{"formula": "orthorhombic CaGaPdZn2", "sg": "Imm2, orthorhombic", "xc": "r²SCAN", "Ga 4p orbital occupancy per atom": 3.1, "DOS-weighted average of E − E_F over occupied Ga 4p states [eV]": -2.54}
{"formula": "orthorhombic CuLaMg2S4", "sg": "Cmcm, orthorhombic", "xc": "r²SCAN", "centroid of the occupied S 3p PDOS (E_VBM = 0) [eV]": -2.99}
{"formula": "rhombohedral Cu2O3", "sg": "R-3c, rhombohedral", "case": "calculated at 300 K", "xc": "r²SCAN", "median mean free path of heat-carrying phonons [nm]": 81, "median v_g (heat carriers) [km/s]": 3.7, "median phonon lifetime (heat-carrying modes) [ps]": 17}
{"formula": "tetragonal ordered Hf0.5Zr0.5Fe", "sg": "P4/mmm, tetragonal", "xc": "r²SCAN", "remark": "metallic, and in good metals electrons carry most of the heat", "Pugh's ductility index (B/G)": 1.99, "speed of longitudinal sound waves [km/s]": 4.82, "speed of sound (transverse waves) [km/s]": 2.64, "average sound speed v_avg [km/s]": 2.95, "Debye temperature θ_D [K]": 350, "minimal lattice thermal conductivity (k_min) [W/(m K)]": 0.89}
{"formula": "hexagonal CsO2Sm", "sg": "P63/mmc, hexagonal", "xc": "r²SCAN", "isochoric specific heat capacity (298 K) [kJ/(kg K)]": 0.283}
{"formula": "hexagonal AuGaY", "sg": "P63/mmc, hexagonal", "xc": "SCAN", "mean atomic volume [Å3/atom]": 20}
{"formula": "tetragonal CaPt2Sn2", "sg": "P4/nmm, tetragonal", "xc": "r²SCAN", "3d-projected local density of states at the Fermi level per eV per calcium atom": 0.33, "5d-projected local density of states at the Fermi level per eV per platinum atom": 0.26, "5s-projected local density of states at the Fermi level per eV per tin atom": 0.042, "5p-projected local density of states at the Fermi level per eV per tin atom": 0.41}
{"formula": "HfV2Rh9", "sg": "P-3m1", "case": "+1.6% biaxial strain in the (0001) plane, other dimensions held", "xc": "MACE-MPA-0 (machine-learned potential)", "lowest optical phonon frequency at Γ (imaginary shown as negative) [cm-1]": 70.93}
{"formula": "hexagonal La2RhSi3", "sg": "P6/mmm, hexagonal", "xc": "r²SCAN", "interband part of Im ε(ω) at a photon energy of 0.5 eV": 35, "interband part of Im ε(ω) at a photon energy of 0.75 eV": 25, "interband part of Im ε(ω) at a photon energy of 1 eV": 21, "interband part of Im ε(ω) at a photon energy of 1.25 eV": 16, "interband part of Im ε(ω) at a photon energy of 1.5 eV": 19, "interband part of Im ε(ω) at a photon energy of 2 eV": 18}
{"formula": "La3Co4Ga4", "sg": "I-43m", "xc": "r²SCAN", "d(log moment)/d(log volume)": 2.93, "bulk modulus B [GPa]": 77.9}
{"formula": "V8N", "sg": "P42/mnm", "xc": "r²SCAN", "elastic modulus c11 [GPa]": 302, "elastic modulus c12 [GPa]": 180, "elastic modulus c13 [GPa]": 156, "elastic modulus c33 [GPa]": 343, "elastic modulus c44 [GPa]": 50.8, "elastic modulus c66 [GPa]": 81.2}
{"formula": "Ca5Si3/Si(110) metal-semiconductor junction, with interfacial Sr", "xc": "r²SCAN", "specific interfacial energy [J/m²]": 0.18}